Simulation summary

Crystal  Symmetry  System  Theory  Calculated minimum direct band gap [eV]
Ba2 Br2 Mg1 S2  I4/mmm, #139  -2% isotropic strain within the (100) plane  DFT (PBEsol)  2.723